DFT results

At the r²SCAN level, the Sr-Ag-In compound Sr2AgIn3 (Cm) shows a unit cell volume (12 atoms) of 344.0 Å³.

According to GGA-PBEsol, KRhSe2 (R3m) has a unit cell volume (hexagonal axes) of 269.1 Å³ and a number of formula units Z of 3.

According to r²SCAN, the cesium chromium selenide CsCrSe2 (R3m) has a unit cell volume (hexagonal axes, 12 atoms) of 317.2 Å³.

At the GGA-PBEsol level, SiGe4C (P3m1) shows a unit cell volume (6 atoms) of 111.9 Å³.

According to PET-MAD-S 1.6 (machine-learned potential), the sodium lithium strontium selenide NaLiSrSe2 (P3m1) has a unit cell volume (Z = 1) of 128.3 Å³.

According to MS1, Cd2LaNSi (Cmcm) has a unit cell volume (20 atoms) of 396.1 Å³.

At the r²SCAN level, the Pd-In-Ga compound Pd4InGa5 (Cm) shows a unit cell volume of 336.9 Å³ and a number of atoms in the cell of 20.

At the r²SCAN level, the barium yttrium oxide Ba3Y2O6 (Cmce) shows a unit cell volume of 1658 Å³ and a number of formula units Z of 8.

According to OFR2, the cesium sodium arsenide Cs3Na3As2 (R-3m) has a unit cell volume (hexagonal axes) of 946.0 Å³, a number of formula units Z of 3 and a volume per atom of 39.42 Å³.

At the HSEsol level, In4C4PH12ClF12 (F-43m) shows a unit cell volume (Z = 4) of 1469 Å³.

According to r²SCAN, zinc-blende gallium nitride has a unit cell volume of 91.46 Å³ and a number of atoms in the cell of 8.

According to r²SCAN, the Er-Ni-In compound Er5Ni2In (I4/mcm) has a unit cell volume of 755.2 Å³ and a number of atoms in the cell of 32.

At the r²SCAN level, Sr(SCN)2 (C2/c) shows a unit cell volume of 538.2 Å³ and a number of atoms in the cell of 28.

According to r²SCAN, the strontium yttrium hafnium nitride SrY6HfN8 (Fm-3m) has a unit cell volume of 932.5 Å³, a number of atoms in the cell of 64 and a volume per atom of 14.57 Å³.

At the GGA-PBEsol level, RbFeCl3 (Pm-3m) shows a unit cell volume (Z = 1) of 114.5 Å³ and a volume per atom of 22.90 Å³.

At the PET-OMat-S (machine-learned potential) level, Cd3Hg2S4Se (R3m) shows a unit cell volume (hexagonal axes) of 816.3 Å³ and a number of formula units Z of 3.